crystal & symmetry & method & clean-limit λ$_{L}$ (r2SCAN, SOC-corrected where applicable) [nm] & ξ$_{0}$ (clean limit, r2SCAN + any SOC correction) [nm] & r2SCAN λ⟨ω²⟩ with spin-orbit correction where applied [meV²] & ω$_{log}$ (r2SCAN, with any SOC correction) [meV] \\
\hline
yttrium scandium sulfide (Y$_{6}$ScS$_{8}$) & Fm-3m & r²SCAN & 53 & 4152 & 173 & 18.6 \\